Computed values

Compound; Symmetry; Case; measured; Theory; Remark; Result
B7Mg3O13S; I-4c2; -; -; r²SCAN; -; "avg. Bader charge (Mg) 1.77 e; avg. Bader charge (B) 2.43 e; avg. Bader charge (O) -1.65 e; avg. Bader charge (S) -0.89 e"
rhombohedral Bi; -; (02-21) slab; Bi (R-3m): work function = 4.4 eV (average of many determinations); r²SCAN+rVV10; -; electron work function 4.2 eV
GePd4Sc2Si; Amm2; -; -; r²SCAN; -; calculated Eg 0.0 eV
Ca2HfTiP4; P2/m; -; -; HSE06; -; calculated Eg 0.0 eV
MnRu2V3; P4/mmm; -; -; r²SCAN; -; "magnetic polarization J 0.14 T; degree of spin polarisation at the Fermi energy 48 %"
LiB5O7(OH)2; P21/c; -; -; r²SCAN; -; "E above hull 0.0 meV/atom; cohesive energy Ec 6.02 eV atom⁻¹; density ρ 2.03 g/cm^3"
Ba12Pd6Sn; Im-3; -; -; r²SCAN; -; "B/G 1.74; longitudinal wave velocity 2.45 km s⁻¹; transverse speed of sound 1.40 km s⁻¹; mean acoustic wave velocity 1.56 km s⁻¹; Debye temperature θD 137 K; glass limit of κ_lat 0.25 W/mK"
antimony sitting on arsenic or phosphorus sites where the In0.5Al0.5As layer meets the underlying InP(001); -; 1.43×10¹⁴ atoms/cm²; -; HSE06; -; "site energy when replacing phosphorus in the interior of InP, with the main interface site taken as zero 0.03 eV; E(P site, 4th atomic layer of InP) − E(main interface site) 0.02 eV; solute energy relative to the main interface site (substituted for P, second atomic layer on the InP side) 0.00 eV; site energy when replacing arsenic in the interior of In0.5Al0.5As, with the main interface site taken as zero 0.05 eV"
Ag3Pd3Pt2; Immm; -; -; r²SCAN; -; ρλ along the worst axis 11.8 ×10⁻¹⁶ Ω m²
Mg3TiO3N; P4/mmm; -; -; r²SCAN; -; "smallest principal plasma frequency ħω_p 0.07 eV; ratio of the two largest principal plasma energies (smaller/larger) 1; flat-surface absorptance averaged over the solar spectrum 60 %; localized surface plasmon resonance quality factor −ε1/ε2 at 555 nm 0.00; optical reflectance for 555 nm light 6 %"
Ca2LaPt; Cmcm; -; -; r²SCAN; -; volume per atom 32 Å3/atom
AsIrSe; Pca21; holes; -; r²SCAN+SOC; -; "peak τ-scaled power factor σS²/τ at 300 K 23 ×10¹⁰ W/(m K² s); peak τ-scaled power factor σS²/τ at 600 K 46 ×10¹⁰ W/(m K² s); peak τ-scaled power factor σS²/τ at 900 K 62 ×10¹⁰ W/(m K² s)"
O6Ti2Zr; Cm; T = 300 K; -; r²SCAN; -; "frequency below which phonons contribute 50% of κL in 100 nm grains 102 cm^-1; frequency below which phonons contribute 90% of κL in 100 nm grains 440 cm^-1"
Cd2SeS; P3m1; interstitial S; -; HSE06; -; "charge-state transition level (0/+) referenced to the VBM 0.24 eV; charge-state transition level (0/+) under the CBM 1.49 eV"
Tb4N2Se3; C2/m; at 300 K; -; r²SCAN; -; "median free path ℓ of the phonons that carry heat 35 nm; median speed of heat-carrying phonons 2.1 km s⁻¹; median lifetime of the phonons responsible for heat conduction 16 ps"
Br6InNiTl; P312; -; -; r²SCAN+U+rVV10; -; "E above hull 41 meV/atom; density ρ 5.00 g/cm^3; spin-orbit-corrected formation energy per atom -0.826 eV atom⁻¹"
ZnO2; Pa-3; holes; -; r²SCAN+SOC; -; "peak τ-scaled power factor σS²/τ at 300 K 17 ×10¹⁰ W/(m K² s); peak τ-scaled power factor σS²/τ at 600 K 51 ×10¹⁰ W/(m K² s); peak τ-scaled power factor σS²/τ at 900 K 88 ×10¹⁰ W/(m K² s)"
P42/mnm TaO2(100)/F-43m GaN(110) stack; -; -; -; r²SCAN+rVV10; this method failed a lab check: work of separation; work of separation W_sep 1.55 J m-2
Pt3IrO8; P63mc; -; -; r²SCAN; -; "shortest Ir–O distance 2.01 Å; shortest Pt–O distance 2.01 Å"
InGa2AlN2Sb2; Pm; -; -; PET-MAD-S 1.6 (machine-learned potential); without LO-TO splitting; highest Γ-point phonon frequency 790 cm^-1
As2C4F18N2Zn; P21/c; -; -; r²SCAN+rVV10; -; "C44 13.2 GPa; C55 8.1 GPa; C66 9.6 GPa; C15 8.0 GPa; C25 0.7 GPa; C35 -2.9 GPa"
SrYZn2; Fm-3m; -; -; PBEsol; -; bulk modulus 46 GPa
GaSi3Sr2; Pmm2; -; -; r²SCAN; -; "absorptive part of the interband relative permittivity at 3 eV 13; absorptive part of the interband relative permittivity at 5 eV 8.0"
NiP2; Pnnm; -; -; r²SCAN; -; "minimum over directions of the r2SCAN phonon-limited resistivity ρ at 300 K 15.42 uOhm cm; ratio of the largest to the smallest principal resistivity calculated with r2SCAN 1.36; electrical resistivity due to phonon scattering at 77 K, calculated with Ziman's formula and the r2SCAN functional 1.42 uOhm cm; temperature coefficient of resistivity (TCR) due to electron-phonon scattering at 300 K 0.429 % per K; electron transport lifetime τtr at 300 K (Drude model, r2SCAN) 41.3 fs; plasma energy ħω_p (r2SCAN) 2.58 eV"
alpha-Mg2V2O7; P21/c; V vacancy, site 4e at 0.36 0.74 0.03; -; r²SCAN with HSE06 band edges; further charges may be stable; "charge-state transition level (3-/-) referenced to the VBM 3.93 eV; charge-state transition level (3-/-) under the CBM 0.85 eV; charge-state transition level (5-/3-) referenced to the VBM 4.60 eV; charge-state transition level (5-/3-) under the CBM 0.18 eV"
LaSiZn; I-4m2; point defect V_Zn^{×}, 30 atoms per supercell, pure elements as reference; -; PBEsol; -; defect formation energy 1.5 eV
CoMn3V2; R-3m; -; -; LDA; doubtful: it includes the strain energy of another functional's geometry; enthalpy of formation -0.1 eV atom⁻¹
Cu5MnZn6; Immm; -; -; r²SCAN; -; "principal EFG component Vzz at the Mn site -1.59 ×10²¹ V/m²; η of the EFG at Mn 0.92; unsigned quadrupole coupling constant (QCC) of Mn 12.7 MHz; highest NQR transition frequency for Mn 3.40 MHz"
amorphous Sn51Ge29W20 oxide; -; -; -; r²SCAN+rVV10; a learned potential made the glass; "mean Born charge of Ge 3.53 e; mean Born charge of O -1.93 e; mean Born charge of Sn 4.14 e; mean Born charge of W 5.42 e"
Ca3Sr4; Immm; -; -; r²SCAN; -; "C44 16.6 GPa; C55 15.6 GPa; C66 16.2 GPa"
Bi2Ge3O9; P63/m; -; -; AMSET without the carriers' screening of phonons (r²SCAN's bands fitted to HSE06's, with spin-orbit coupling); -; "AMSET-calculated hole mobility μh at 600 K 2 cm²/Vs; maximum p-type power factor at 600 K from AMSET 1.5 μW/(cm K²); Seebeck coefficient calculated with AMSET at 600 K and a hole concentration of 10¹⁹ cm⁻³ 420 μV/K; p-type zT_max at 600 K for an assumed κ_lat 0.08; μh (AMSET, 600 K, second-best axis) 2 cm²/Vs; polar optical phonon scattering rate of holes in the pure crystal at 600 K 609.3 per ps"
TeZn; F-43m; B diffusing interstitially, zinc-blende, q = -1; -; HSE06; -; Em (3D) 0.78 eV